Computed values

The S 2p3/2 photoelectron line of Cu2Ga2SeS3 [C2] was studied in HSE06, where its core-level binding energy referenced to the VBM equals 161.53 eV. Within r2SCAN, Li2Ag3PuO6 [C2/m] is found to have a bulk-to-shear modulus ratio of 3.20, a longitudinal sound velocity of 3.87 km s⁻¹, a transverse sound velocity of 1.82 km s⁻¹, an average acoustic velocity of 2.04 km s⁻¹, a Debye temperature of 260 K and a minimum phonon thermal conductivity of 0.76 W/(m·K). Within r2SCAN, CoCuAl4 [R-3m] is found to have a crystallographic density Dx of 4.167 g/cm^3, a ⟨dNN⟩ of 2.419 Å, an a-axis lattice constant of 4.018 Å, a c-axis lattice parameter of 19.70 Å and a mean bond length between the Co site and its 8 nearest neighbours of 2.421 Å. C24H27NO6 [P1] was studied in r2SCAN+rVV10 shifted to the HSE06 gap, where its 589 nm refractive index along an indicatrix axis inclined at 36° to b equals 1.67, its refractive index n at 32° from [100] (λ = 589 nm) equals 1.76 and its refractive index n for 589 nm light polarised at 25° to the c axis equals 1.99. Within r2SCAN with HSE06 band edges, a Mg dopant on an In site (Mg_In) in InSbO4 [P2_1/c] (remark: further charges may be stable) is found to have an unpaired electron count at charge 0 of 1 and an unpaired electron count at charge -1 of 0.00. Within r2SCAN+U, Mn2ZrSnO6 [R3] (at 600 kelvin) is found to have a κ_lat (a axis) of 3.7 W/(m·K), a κph ∥ b of 3.7 W/(m·K) and a LTC along the c-axis of 3.4 W/(m·K). Within HSE06, the CuCd2InS4 (100) surface [I-42m] (11.3 Å thick) is found to have a calculated direct band gap of 1.981 eV. Within r2SCAN+U+rVV10, Rb2LiMnCl5 [Cmc2_1] is found to have an average Bader charge of Rb of 0.86 e, an average Bader charge of Li of 0.91 e, an average Bader charge of Mn of 1.42 e and an average Bader charge of Cl of -0.81 e.